DFT results

r²SCAN predicts that a Pt3Al/amorphous HfO2 gate stack (remark: a learned potential made the glass) has a work function Φ of the detached electrode of 4.898 eV and an ideal work of separation with unrelaxed surfaces of 2.023 J/m^2.
r²SCAN predicts that Mo3Nb on amorphous HfO2 (remark: a learned potential made the glass) has a work function Φ of the detached electrode of 3.889 eV and an ideal work of separation with unrelaxed surfaces of 2.816 J/m^2.
r²SCAN gives a Mo3Nb/amorphous ZrO2 gate stack (remark: a learned potential made the glass) a work function Φ of the detached electrode of 3.985 eV and an ideal work of separation with unrelaxed surfaces of 3.031 J/m^2.
r²SCAN predicts that a Sr3Co/amorphous ZrO2 gate stack (remark: a learned potential made the glass) has a work function Φ of the detached electrode of 2.677 eV.
r²SCAN gives a Pd3Sr/amorphous HfO2 gate stack (remark: a learned potential made the glass) a work function Φ of the detached electrode of 2.759 eV and an ideal work of separation with unrelaxed surfaces of 2.180 J/m^2.
r²SCAN gives a BeGa/amorphous Al2O3 gate stack (remark: a learned potential made the glass) a work function Φ of the detached electrode of 4.22 eV and an ideal work of separation with unrelaxed surfaces of 1.60 J/m^2.
r²SCAN gives a Fe3Hf/amorphous Al2O3 gate stack (remark: a learned potential made the glass) a work function Φ of the detached electrode of 3.62 eV and an ideal work of separation with unrelaxed surfaces of 3.06 J/m^2.
r²SCAN predicts that a crystalline TaW/amorphous ZrO2 gate stack, with 2 O/nm² at the interface (remark: a learned potential made the glass) has a work function Φ of the detached electrode of 4.521 eV and an ideal work of separation with unrelaxed surfaces of 3.884 J/m^2.
r²SCAN predicts that an IrPt/amorphous ZrO2 gate stack (remark: a learned potential made the glass) has a work function Φ of the detached electrode of 5.282 eV and an ideal work of separation with unrelaxed surfaces of 1.658 J/m^2.
r²SCAN predicts that a Mo3Hf/amorphous Al2O3 gate stack (remark: a learned potential made the glass) has a work function Φ of the detached electrode of 3.659 eV and an ideal work of separation with unrelaxed surfaces of 2.866 J/m^2.
r²SCAN gives a W3Zr/amorphous HfSiO4 gate stack (remark: a learned potential made the glass) a work function Φ of the detached electrode of 3.361 eV and an ideal work of separation with unrelaxed surfaces of 2.087 J/m^2.
r²SCAN gives a BiPt/amorphous Al2O3 gate stack (remark: a learned potential made the glass) a work function Φ of the detached electrode of 3.866 eV and an ideal work of separation with unrelaxed surfaces of 0.153 J/m^2.
r²SCAN gives crystalline Mo3Nb on amorphous HfO2 with 4.5 O/nm² between them (remark: a learned potential made the glass) a work function Φ of the detached electrode of 4.854 eV and an ideal work of separation with unrelaxed surfaces of 3.238 J/m^2.
r²SCAN gives a Ta3Ag/amorphous ZrO2 gate stack (remark: a learned potential made the glass) a work function Φ of the detached electrode of 3.93 eV and an ideal work of separation with unrelaxed surfaces of 2.00 J/m^2.
r²SCAN gives a largely disordered AlZr/amorphous ZrO2 gate stack, with 7 O/nm² at the interface (remark: a learned potential made the glass) a work function Φ of the detached electrode of 3.725 eV.
r²SCAN gives a crystalline MoNi/amorphous HfSiO4 gate stack, with 2 O/nm² at the interface (remark: a learned potential made the glass) a work function Φ of the detached electrode of 4.649 eV and an ideal work of separation with unrelaxed surfaces of 1.610 J/m^2.